First-principles data

At the r2SCAN+U level, tetragonal LiV<sub>2</sub>F<sub>6</sub> in P4<sub>2</sub>/mnm shows an absolute value of eQV_zz/h at the vanadium nucleus of 5.85 MHz and a highest zero-field quadrupole resonance frequency of the V nuclei of 1.23 MHz.

According to r²SCAN, hexagonal HfTiInC in P6<sub>3</sub>mc has an In 5p-band center vs. E<sub>F</sub> (occupied states) of -2.67 eV, a C 2p orbital occupancy per atom of 3.3 and a C 2p-band center vs. E<sub>F</sub> (occupied states) of -3.53 eV.